DFT results

Formula, Space group, Case, Theory, Result
orthorhombic Cs2HgSe2, "Pbam, no. 55", -, r2SCAN+rVV10, average on-site IFC (Cs) 27 N/m; average on-site IFC (Hg) 133 N/m; average on-site IFC (Se) 84 N/m
rhombohedral K2TlRhCl6, "R-3, no. 148", -, r2SCAN+rVV10 shifted to the HSE06 gap, direct absorption onset at α = 1 μm⁻¹ 2.94 eV; calculated E_onset − E_g 0.00 eV; direct absorption onset at α = 10 μm⁻¹ 3.07 eV; direct absorption coefficient at 589 nm 0.00 per μm; limiting efficiency of a 0.5-micrometre-thick solar cell based on the direct absorption spectrum 5.3 %
ZnInGaTe2Se2, P1, -, DFT-HSE06, calculated band gap 1.93 eV
orthorhombic YPtZn2Al, "Imm2, no. 44", -, DFT-r2SCAN, maximum ρλ over the transport axes 12.8 ×10⁻¹⁶ Ω m²
rhombohedral Zn5SSe3Te, "R3m, no. 160", "(11-20)-oriented surface, 6.0 Å film", DFT-r2SCAN, E_vac − E_CBM 3.48 eV
tetragonal GdCmV2O8, "I-4m2, no. 119", -, DFT-r2SCAN, "Cm 5f electron count per atom (filled states) 7.1; ε_5f − E_VBM (Cm, occupied states) -0.44 eV; number of electrons in occupied 3d states per V atom 2.9; centroid of the occupied V 3d PDOS (E_VBM = 0) -3.73 eV; number of electrons in occupied 2p states per O atom 4.8; centroid of the occupied O 2p PDOS (E_VBM = 0) -2.70 eV"
trigonal GeSiO4, "P3_121, no. 152", -, r2SCAN+rVV10, D_calc 3.59 g/cm^3; energy above the lowest-energy combination of other phases 62 meV per atom; cohesive energy (E_coh) 5.80 eV atom⁻¹
CuTeF6, C2/c, -, DFT-r2SCAN, elastic stiffness constant C46 -2.7 GPa